First-principles data

## RbAuF₂ in R3̄m
r2SCAN, of the electrons alone, at long wavelengths results
refractive index (RI): 1.541
birefringence δ: 0.022

## TlNi2S3 in P-3m1
r2SCAN, of the electrons alone, at long wavelengths results
refractive index (RI): 4.440
birefringence δ: 0.301

## SbSeI in C2/m
r2SCAN, of the electrons alone results
refractive index (RI): 2.859
birefringence δ: 1.083

## SrLa₄Ti₄O₁₅ in P3c1
r2SCAN, of the electrons alone, at long wavelengths results
refractive index (RI): 2.326
birefringence δ: 0.140

## Ta₉O₂₁(PO₄) in I4̄
r2SCAN, of the electrons alone, at long wavelengths results
refractive index (RI): 2.113
birefringence δ: 0.032

## LuInF6 in Fm-3m
r2SCAN, of the electrons alone, at long wavelengths results
refractive index (RI): 1.405
birefringence δ: 0.000

## LiZnP in F-43m
r2SCAN, of the electrons alone results
refractive index (RI): 2.961

## ThGeMoO₇ in R3m
r2SCAN, of the electrons alone, at long wavelengths results
refractive index (RI): 1.615
birefringence δ: 0.006

## Rb2KInF6 in I4/m
r2SCAN, of the electrons alone, at long wavelengths results
refractive index (RI): 1.426
birefringence δ: 0.008

## In2AlF9 in P321
r2SCAN, of the electrons alone, at long wavelengths results
refractive index (RI): 1.405
birefringence δ: 0.004

## TlCaBr₃ in Cmcm
r2SCAN, of the electrons alone, at long wavelengths results
refractive index (RI): 1.919
birefringence δ: 0.006

## Cd₂P₂O₇ in C2/m
r2SCAN, of the electrons alone, at long wavelengths results
refractive index (RI): 1.735
birefringence δ: 0.044

## KN₃ in C2/m
r2SCAN, of the electrons alone results
refractive index (RI): 1.557
birefringence δ: 0.391
experimental value: KN3 (I4/mcm): size of the birefringence 0.14 (at 589 nm, approximate value)